Calculated properties

With PBE, we obtain for Hf2NbNiSi4 (Pm) a conventional cell volume of 125.3 Å³ and a number of atoms in the cell of 8.

Calculations on SrCu2O2 (I4_1/amd) with PBE yield a conventional cell volume of 302.8 Å³ and a number of atoms in the cell of 20.

With r2SCAN, we obtain for CaMn2SbN (Cmcm) a conventional cell volume (Z = 4) of 366.8 Å³ and a volume per atom of 18.34 Å³.

With PET-OMAD-S (machine-learned potential), we obtain for HfNbCSb (P-3m1) a conventional cell volume (Z = 2) of 129.9 Å³ and a volume per atom of 16.24 Å³.